DFT results

tetragonal SrSnO3 in I4/mcm
functional: DFT (r2SCAN)
electron mass (in the ab plane): 0.32 m_e
electron mass (along c): 0.28 m_e

macedonite (lead(II) titanate), Bi_Pb
functional: hybrid DFT (HSE06)
remark: further charges may be stable
zero phonon line (hole capture at charge 0): 2.63 eV
relaxation energy (hole capture at charge 0): 0.72 eV
mean phonon energy (hole capture at charge 0): 80 meV
lower bound on the Huang Rhys factor (hole capture at charge 0): 9.0
classical barrier to nonradiative capture (hole capture at charge 0): 1.26 eV
emission peak if radiative (hole capture at charge 0): 1.91 eV